With r2SCAN meta-GGA, we obtain for Zr4InAl (space group P-6m2) an average volume per atom of 21.5 A^3/atom.
With PET-MAD-S 1.6 (machine-learned potential), we obtain for ordered Sn$_{0.75}$Si$_{0.25}$ (space group Imm2, no. 44) an average volume per atom of 31.2 A^3/atom.
With DFT (PBEsol), we obtain for CuBiO$_{2}$ (space group P2$_{1}$/m, no. 11) an average volume per atom of 15.9 A^3/atom.
Calculations on Mg$_{4}$GaSn$_{5}$ (space group P4/mmm, no. 123) (uniaxial [110] strain of +3%) with MS-PBEl yield an average volume per atom of 23.6 A^3/atom.
Calculations on Ca$_{2}$OS (space group I$\bar{4}$2d, no. 122) with r2SCAN meta-GGA yield an average volume per atom of 20.6 A^3/atom.
With r²SCAN+rVV10, we obtain for a random alloy of PtTe0.48S1.52 (space group P-3m1) an average volume per atom of 21.2 A^3/atom.